PBEsol run on Li4C2PN3 (Amm2) finished: volume of the conventional unit cell = 287.3 Å³, number of atoms in the cell = 20
LDA run on delafossite copper gallium oxide finished: cell volume (hexagonal axes, 12 atoms) = 126.4 Å³
LDA run on D022 tantalum trialuminide finished: cell volume V (8 atoms) = 121.5 Å³
PET-MAD-S 1.6 (machine-learned potential) run on TaRe3S4Te4 (R3m) finished: cell volume V (hexagonal axes, 36 atoms) = 793.1 Å³